{"formula": "rhombohedral NaAg2Be2F7", "sg": "R32, No. 155", "xc": "DFT (r2SCAN)", "calculated smallest direct gap [eV]": 2.93}